Computed values

According to r2SCAN linear response, Monte Carlo, L21 Co$_2$MnSi (transition: Curie) has a Curie temperature from linear response of 1221 K. In the lab, it shows a Curie temperature of 985 K (bulk).